Compound; Space group; Functional; Remark; Result
tetragonal Cu4Mg7PtAl4Se16; P-4; r²SCAN; -; magnetic moment 0.00 μB/formula unit
monoclinic FeCo3Pt4Ni6; Pm; GGA-PBEsol; another spin order may be lower; total magnetic moment 13.16 μB per formula unit
NaAc3GeS3; Pm-3m; r²SCAN; -; total magnetic moment 0.00 μB per formula unit
orthorhombic YZrTi; Pmmn; r²SCAN; -; magnetic moment 0.00 μB per formula unit
Th16As2O29; I-42m; r²SCAN; -; net moment 0.00 μB/formula unit
hexagonal TiCoGe; P-62m; GGA-PBEsol; -; magnetic moment 0.14 μB/formula unit
monoclinic hafnium tetrachloride; P2/c; r²SCAN; -; total spin moment 0.00 μB/formula unit
tetragonal CaMnPF; P4/nmm; r²SCAN; -; net magnetic moment 0.00 μB/formula unit
monoclinic lanthanum monoxide; Cm; r²SCAN+rVV10; the magnetic order is undecided; total magnetic moment per formula unit 0.0 μB
monoclinic K2GeTe4; P21/c; r²SCAN+rVV10; -; net magnetic moment 0.00 μB per formula unit
tetragonal ScMnPt2; P4/mmm; r²SCAN; -; net magnetic moment 0.00 μB per formula unit
Cu2TaS4; P-42m; r²SCAN+rVV10; -; total magnetic moment per formula unit 0.89 μB